DFT results

With r²SCAN, we obtain for Sr₃Pd₃Ga₂ (space group Pnma, orthorhombic) a calculated band gap of 0.00 eV.
Calculations on Sc₅SeS₅ (space group C2/m, monoclinic) with r²SCAN yield a states at the Fermi level per eV per atom of its element (Sc 3d) of 0.70, a states at the Fermi level per eV per atom of its element (Se 4p) of 0.063 and a states at the Fermi level per eV per atom of its element (S 3p) of 0.050.
With r²SCAN, we obtain for Ni₃Bi₄ (space group C2/m, monoclinic) a volume of 21.5 Å³ per atom.
With r²SCAN with HSE06 band edges, we obtain for a Li atom occupying a Ca lattice site in BaCaO₂ (space group Pnma, orthorhombic) (remark: further charges may be stable) an emission width at 300 K (electron capture at charge 0) of 0.54 eV.
With r²SCAN, we obtain for Ca₂SnO₂S₂ (space group C2/m, monoclinic) a volume of 18.1 Å³ per atom.
With r²SCAN, we obtain for Sr₂Mn₂CuAs₂O₂ (space group I4̄m2, tetragonal) a states at the Fermi level of 0.14 per eV per atom.
Calculations on Fe₇SnN₂ (space group P4/mmm, tetragonal) with r²SCAN yield an interband ε2 (0.5 eV) of 58, an interband ε2 (0.75 eV) of 50, an interband ε2 (1 eV) of 45, an interband ε2 (1.25 eV) of 39, an interband ε2 (1.5 eV) of 28 and an interband ε2 (2 eV) of 23.
With r²SCAN+rVV10, we obtain for BaAgSb (space group P63/mmc) an electrons per atom (filled shells, Sb 5p) of 4.6 and a band centre from the valence band top (filled shells, Sb 5p) of -2.31 eV.